Simulation summary

Task: estimate the DFT-r2SCAN result for sodium lead oxide (Na5PbO5) in C2/m.
Answer: TC 116 K, magnetic transition temperature from mean-field theory (MFT) 236 K, ΘCW 235 K and bandwidth of spin-wave excitations 678 meV

Q: What does DFT-r2SCAN give for iron protactinium technetium oxide (FePaTcO6) in P-31c?
A: The TC is 553 K, the magnetic transition temperature from mean-field theory (MFT) is 768 K, the ΘCW is -663 K, the bandwidth of spin-wave excitations is 165 meV, the spin-wave exchange stiffness D is 976 meV Å² and the exchange stiffness coefficient is 7.2 pJ/m.

Task: estimate the DFT-r2SCAN result for shandite-type Ni3Tl2S2.
Answer: TC 48 K, magnetic transition temperature from mean-field theory (MFT) 64 K, ΘCW 64 K and bandwidth of spin-wave excitations 217 meV

Q: What does DFT-r2SCAN give for ordered La3In0.5Ga0.5 in P4/mmm?
A: The TC is 49 K and the magnetic transition temperature from mean-field theory (MFT) is 69 K.

Task: estimate the DFT-r2SCAN result for barium magnesium tantalum oxide (Ba2MgTaO6) in Fm-3m.
Answer: TC 133 K, magnetic transition temperature from mean-field theory (MFT) 175 K, ΘCW 175 K and bandwidth of spin-wave excitations 879 meV

Q: What does DFT-r2SCAN give for bismuth tin iridium oxide (BiSnIrO6) in P-31c?
A: The TC is 105 K, the magnetic transition temperature from mean-field theory (MFT) is 140 K, the ΘCW is 140 K and the bandwidth of spin-wave excitations is 53 meV.

Task: estimate the r2SCAN+U result for bismuth cobalt oxide (BiCo4O8) in C2/m.
Answer: TC 46 K, magnetic transition temperature from mean-field theory (MFT) 63 K, ΘCW 63 K, bandwidth of spin-wave excitations 55 meV, spin-wave exchange stiffness D 166 meV Å² and exchange stiffness coefficient 0.44 pJ/m